First-principles data

Mobile electrons in Zn5In2S8 (I-4m2) was studied in r²SCAN+SOC, where its 300 K Seebeck coefficient when doped to 1e+18 carriers per cubic centimeter equals -290 μV/K, its 300 K Seebeck coefficient when doped to 1e+19 carriers per cubic centimeter equals -118 μV/K and its 300 K Seebeck coefficient when doped to 1e+20 carriers per cubic centimeter equals -32 μV/K.

BaLa2O4 (Fd-3m) was studied in r²SCAN, where its barium electric field gradient (Vzz) equals 0.00 ×10²¹ V/m², its lanthanum electric field gradient (Vzz) equals -17.1 ×10²¹ V/m², its ηQ(La) equals 0.00, its La quadrupolar coupling constant CQ (absolute value) equals 85.2 MHz, its maximum lanthanum nuclear quadrupole resonance (NQR) frequency equals 18.2 MHz and its oxygen electric field gradient (Vzz) equals -0.59 ×10²¹ V/m².

TiPtCu4 (F-43m) (+4.5% shear strain between [110] and [001]) was studied in BLYP, where its mean density of states in a window of roughly ±0.2 eV centred on EF equals 0.361 states/eV per atom.

Within r²SCAN, RhSbS(100) (P2_13) (top layer SbS, then Rh, from the bulk band edges) is found to have a conduction band minimum below the vacuum level of 4.32 eV.

V2MoO8 (C2/m) was studied in r²SCAN+SOC (remark: The undoped crystal's own electrons and holes change the coefficient by 10 μV/K or more up to 10²⁰ per cm³ at 300 K, up to 10²¹ at 600 K and up to 10²¹ at 900 K, and the second set's often at heavier doping and lower temperature too. Those values, of which some even have their sign reversed, hang on the gap, and on giving electrons and holes the same relaxation time. r2SCAN usually makes a gap too narrow), where its intrinsic conductivity per unit relaxation time (σ/τ) along the best-conducting principal axis at T = 300 K equals 1.5 ×10¹⁸ per Ω m s, its intrinsic conductivity per unit relaxation time (σ/τ) along the best-conducting principal axis at T = 600 K equals 8.0 ×10¹⁸ per Ω m s, its intrinsic conductivity per unit relaxation time (σ/τ) along the best-conducting principal axis at T = 900 K equals 16 ×10¹⁸ per Ω m s, its second-highest principal conductivity over scattering time at 300 K without doping equals 1.2 ×10¹⁸ per Ω m s, its second-highest principal conductivity over scattering time at 600 K without doping equals 6.4 ×10¹⁸ per Ω m s and its second-highest principal conductivity over scattering time at 900 K without doping equals 13 ×10¹⁸ per Ω m s.

TaNb3B4 (Pm-3m) was studied in HSE06, where its formation energy per atom equals -0.75 eV per atom.

Within r²SCAN, Cu2HgSiSe2S2 (Fmm2) is found to have a mean vibrational wavenumber of the Cu sublattice of 112 cm^-1, a mean vibrational wavenumber of the Hg sublattice of 57 cm^-1, a mean vibrational wavenumber of the Si sublattice of 359 cm^-1, a mean vibrational wavenumber of the Se sublattice of 162 cm^-1 and a mean vibrational wavenumber of the S sublattice of 263 cm^-1.

Within r²SCAN+rVV10 shifted to the HSE06 gap, CrZr6I12 (R-3) is found to have a n(0) of 2.69, an ε∞ of 7.22, a 589 nm refractive index of 3.10, a zero-frequency electronic birefringence Δn(0) of 0.024, a birefringence Δn at 589 nm of 0.072 and a photon energy at which the direct absorption coefficient reaches 1 μm⁻¹ of 1.77 eV.

Pt2NiAg3 (C2/m) was studied in PBEsol+DMFT, where its maximum long-time d-shell magnetic moment in the paramagnetic phase equals 0.577 μ_B, its maximum instantaneous local moment of a d shell equals 1.048 μ_B and its effective mass enhancement equals 1.976.

Within r²SCAN, LaRhIrGe2 (P4/nmm) is found to have a width of the energy range where the principal components of Re ε differ in sign of 0.00 eV and an interband ε2 averaged over 800–2500 nm of 38.

Within optB86b-vdW, a neutral V-on-Mg antisite (site 1 of 3) in Mg6VFeO8 (P4/mmm) (32-atom cell, from the pure elements) (remark: doubtful: it includes the strain energy of another functional's geometry) is found to have an energy of formation of 2.54 eV.

Mg8Mn3O11 (R-3m) was studied in r²SCAN+U, where its elastic modulus c11 equals 319 GPa, its elastic modulus c12 equals 87.1 GPa, its elastic modulus c13 equals 79.5 GPa, its elastic modulus c33 equals 348 GPa, its elastic modulus c44 equals 98.6 GPa and its elastic modulus c14 equals -17.3 GPa.

Within r²SCAN shifted to the HSE06 gap, CsPb2PuO6 (R3) is found to have a computed blueshift of the absorption onset from the bandgap of 0.08 eV, a photon energy at which the direct absorption coefficient reaches 10 μm⁻¹ of 3.29 eV, an α_direct at λ = 589 nm of 0.00 per μm and a theoretical maximum power conversion efficiency of a 0.5 μm thick solar cell from direct absorption of 11.8 %.

Within r²SCAN, BaFeO3 (Pm-3m) ((001) in-plane biaxial strain of -2.25%, no out-of-plane cell relaxation) is found to have a computed E_gap of 0.00 eV.

Within r²SCAN, HfCuAl5 (P4/mmm) is found to have a spectral position of the reflectivity minimum of 560 nm and a reflectivity at the dip of 54 %.

Within r²SCAN+rVV10, Cs2Tb6N2Te7 (C2/m) is found to have a K/G of 2.07, a longitudinal speed of sound of 3.06 km s⁻¹, a transverse wave speed cT of 1.66 km s⁻¹, a Debye sound velocity vD of 1.85 km s⁻¹, a characteristic Debye temperature Θ of 173 K and a minimum phonon thermal conductivity of 0.35 W/mK.